First-principles data

compound  symmetry  method  result
C12H12Ag2CoN8  P-421c  r2SCAN+rVV10  Cv (T = 50 K) 88 J/(mol K); Cv (T = 100 K) 175 J/(mol K); Cv (T = 200 K) 266 J/(mol K); Cv (T = 298 K) 354 J/(mol K); Cv (T = 600 K) 570 J/(mol K); Cv (T = 1000 K) 704 J/(mol K)
Mg2Ag3Ga4  C2/m  r2SCAN meta-GGA  ΔE_hull 68 meV atom⁻¹; cohesive energy per atom 2.64 eV per atom; density of states at the Fermi level 0.27 per eV per atom; band-structure Sommerfeld coefficient γ_band 5.76 mJ/(mol K²); ρ_calc 6.89 g/cm3
Ni2CoGa  C2/m  r2SCAN meta-GGA  ΔE_hull 83 meV atom⁻¹; cohesive energy per atom 4.38 eV per atom; density of states at the Fermi level 0.63 per eV per atom; band-structure Sommerfeld coefficient γ_band 5.96 mJ/(mol K²); ρ_calc 9.09 g/cm3
Ag3Cu  P4/mmm  PET-OMAD-S (machine-learned potential)  lowest zone-center optical phonon frequency (negative if imaginary) 89.57 cm⁻¹; linear CTE α_avg (300 K) 18.15 10⁻⁶/K; average Grüneisen parameter at 300 K 2.493; isobaric heat capacity Cp at T = 300 K 100.48 J/(mol K); S(298.15 K) 159.68 J/(mol K)
CuAu3Zn  C2/c  r2SCAN meta-GGA  ΔE_hull 3 meV atom⁻¹; cohesive energy per atom 3.26 eV per atom; density of states at the Fermi level 0.26 per eV per atom; band-structure Sommerfeld coefficient γ_band 3.00 mJ/(mol K²); ρ_calc 15.36 g/cm3; formation energy E_f calculated with spin–orbit coupling (SOC) -0.137 eV per atom
K3MnH5  I4/mcm  r2SCAN meta-GGA  phonon entropy at 50 K 28.8 J/(mol K); phonon entropy at 100 K 81.0 J/(mol K); phonon entropy at 200 K 160.2 J/(mol K); phonon entropy at 298 K 218.7 J/(mol K); phonon entropy at 600 K 342.9 J/(mol K); phonon entropy at 1000 K 446.4 J/(mol K)
EuCo9Si2  I41/amd  r2SCAN meta-GGA  ΔE_hull 95 meV atom⁻¹; cohesive energy per atom 4.65 eV per atom; density of states at the Fermi level 0.88 per eV per atom; band-structure Sommerfeld coefficient γ_band 24.8 mJ/(mol K²); ρ_calc 8.26 g/cm3
TiVWCr  F-43m  r2SCAN meta-GGA  ΔE_hull 100 meV atom⁻¹; cohesive energy per atom 5.14 eV per atom; density of states at the Fermi level 0.88 per eV per atom; band-structure Sommerfeld coefficient γ_band 8.28 mJ/(mol K²); ρ_calc 9.70 g/cm3; formation energy E_f calculated with spin–orbit coupling (SOC) 0.064 eV per atom